Computed values

RbBaInThTe5 (Cmc21) by r2SCAN+rVV10 -> net spin moment 0.00 Bohr magnetons per atom